Sn4Cu4Nd3 in Immm / r2SCAN / mean atomic volume 22 Å3/atom
In3TlF10 in Pmma, mobile electrons / HSE06 + SOC / highest power factor normalised by the relaxation time at 300 K 6.3 ×10¹⁰ W/(m K² s) / highest power factor normalised by the relaxation time at 600 K 16 ×10¹⁰ W/(m K² s) / highest power factor normalised by the relaxation time at 900 K 24 ×10¹⁰ W/(m K² s)
P-AuBr(001)/orthorhombic molybdenum trioxide (100) / r2SCAN+rVV10 / work of separation per unit area 0.154 J/m² / shortest interatomic distance across the interface 2.99 Å / interface dipole (ID) -1.16 eV
SrN2 in P4_2/mnm / HSE06 / maximum absolute site-projected moment within N spheres 0.29 μ_B
Cu3AsS4 in Pmn2_1, vacancy on the As sublattice (VAs), in the growth limit that most favours this defect / r2SCAN with HSE06 band edges (remark: further charges may be stable) / formation energy (charge +1, Fermi level at VBM) 1.03 eV / formation energy (charge -1, Fermi level at VBM) 2.62 eV / formation energy (charge -2, Fermi level at VBM) 3.82 eV / formation energy (charge -3, Fermi level at VBM) 4.86 eV
W4YB in Pmmn / r2SCAN / crystal density 14.05 g/cm^3 / decomposition energy (negative if stable) 38 meV per atom / E_coh 7.16 eV per atom / electronic density of states at the Fermi level N(E_F) 0.40 per eV per atom
rhombohedral germanium telluride (11-20)/B3 aluminum antimonide (110) stack / r2SCAN+rVV10 with HSE06 band edges / conduction band offset of GeTe with respect to AlSb -0.51 eV
GaPt4La2Ge3 in P-4m2 / r2SCAN / real part of the relative permittivity at 633 nm -3.1 / imaginary dielectric function ε_2(633 nm) 11
AlC2 in P6/mmm, constrained to the AlB2 lattice / SOGGA / frequency of the lowest Γ-point optical mode (negative values denote imaginary frequencies) -1052 cm⁻¹
NiGaRhO4 in P4122 / r2SCAN+U / distance to the convex hull 0.0 meV per atom / crystal density 6.70 g/cm^3
In6S7 in P2_1/m, hole transport / HSE06 + SOC / highest power factor normalised by the relaxation time at 300 K 2.9 ×10¹⁰ W/(m K² s) / highest power factor normalised by the relaxation time at 600 K 7.0 ×10¹⁰ W/(m K² s) / highest power factor normalised by the relaxation time at 900 K 10 ×10¹⁰ W/(m K² s)
AgRbI2 in I-4m2, I-site Te (TeI), 1-in-18 replacement / HSE06 / calculated largest gap near E_F 1.683 eV / calculated HOMO-LUMO energy gap ΔE_HL 1.215 eV / cell spin magnetic moment 1 μ_B / maximum atom-resolved spin moment 0.485 μ_B
BiCrWO6 in P42nm / r2SCAN+U / Bi 6s orbital occupancy per atom 1.8 / centroid of the occupied Bi 6s PDOS (E_VBM = 0) -7.98 eV / Bi 6p orbital occupancy per atom 1.2 / centroid of the occupied Bi 6p PDOS (E_VBM = 0) -4.80 eV / Cr 3d orbital occupancy per atom 4.0 / centroid of the occupied Cr 3d PDOS (E_VBM = 0) -2.57 eV
AuPdNb2 in P4/mmm / r2SCAN / unscreened Drude plasma energy 6.33 eV / smallest eigenvalue of the unscreened plasma frequency tensor 5.60 eV / ħω of the lowest plasmon 13.03 eV / quasi-static Q_LSPR (−ε_1/ε_2) at 633 nm 0.72 / solar energy absorption of an opaque layer 33 % / luminous transmittance of a 10 nm thick film 27 %
rutile GeO2 / r2SCAN / Ge 4s orbital occupancy per atom 0.6 / centroid of the occupied Ge 4s PDOS (E_VBM = 0) -8.55 eV / Ge 4p orbital occupancy per atom 1.0 / centroid of the occupied Ge 4p PDOS (E_VBM = 0) -5.33 eV / O 2p orbital occupancy per atom 5.0 / centroid of the occupied O 2p PDOS (E_VBM = 0) -3.41 eV
CaNiAl2 in Cmcm / r2SCAN / modulus of elasticity in shear 46 GPa / Young's modulus (Y) 112 GPa